DFT results

We ran PET-OMat-S (machine-learned potential) on hcp Ag (space group P63/mmc) and found that its unit-cell volume (2 atoms) is 35.70 Å³.
When ZnCd2F2Br4 (space group Pmmm) is calculated with PET-MAD-S 1.6 (machine-learned potential), the unit-cell volume (Z = 2) is 515.8 Å³ and the volume per atom is 28.66 Å³.
We ran r2SCAN+rVV10 on Hg4TeSe3 (space group Pmm2, orthorhombic) and found that its unit-cell volume (8 atoms) is 242.8 Å³.
We ran TPSSh on Bi2Ca5O2 (space group P4/mmm, tetragonal) and found that its unit-cell volume is 218.9 Å³ and its number of atoms in the cell is 9.
We ran r2SCAN on Al2Cu2Zr (space group P4/nmm, tetragonal) and found that its unit-cell volume is 155.2 Å³, its number of formula units Z is 2 and its volume per atom is 15.52 Å³.
When CsLaHgS3 (space group Cmcm) is calculated with r2SCAN+rVV10, the unit-cell volume (Z = 4) is 725.3 Å³ and the volume per atom is 30.22 Å³.
We ran r2SCAN on Li2MgCdP2 (space group I-42d) and found that its unit-cell volume is 440.4 Å³, its number of formula units Z is 4 and its volume per atom is 18.35 Å³.
We ran r2SCAN on Sn12Au11ReMg6Sc6 (space group Pm, monoclinic) and found that its unit-cell volume (Z = 1) is 808.2 Å³.
We ran HSE06 on Mg3Rh2Cu (space group Cmmm) and found that its unit-cell volume (Z = 2) is 178.4 Å³.
When LuZrGe (space group P4/nmm) is calculated with r2SCAN+D3(BJ)-ATM, the unit-cell volume (Z = 2) is 131.3 Å³ and the volume per atom is 21.88 Å³.
When GaAlIn6N8 (space group Cm, monoclinic) is calculated with PBE, the unit-cell volume is 469.6 Å³ and the number of atoms in the cell is 32.
We ran r2SCAN on SrMg2Au4 (space group I4/mmm) and found that its unit-cell volume is 287.0 Å³ and its number of formula units Z is 2.